DFT results

Task: estimate the evGW0@PBEsol result for a neutral Sr-on-Pb antisite in SrPb2Te3 [P-3m1] (24-atom cell).
Answer: computed largest spacing between adjacent energy levels near the Fermi level 1.916 eV and computed energy of the lowest unoccupied state relative to the highest occupied state 1.916 eV

Q: What does DFT-PBEsol give for a neutral Cu interstitial in CdZn3Te4 [R3m] (32-atom cell)?
A: The computed largest spacing between adjacent energy levels near the Fermi level is 0.732 eV and the computed energy of the lowest unoccupied state relative to the highest occupied state is 0.000 eV.